Simulation summary

1. monoclinic calcium ruthenium indium germanide CaRuInGe$_{2}$ (space group P2$_{1}$/m): DFT (r2SCAN) volume of the unit cell 207.7 Å³, number of formula units Z 2, volume per atom 20.77 Å³
2. L12 LaTl$_{3}$ (space group Pm-3m): DFT-PBE unit-cell volume 117.8 Å³, number of formula units Z 1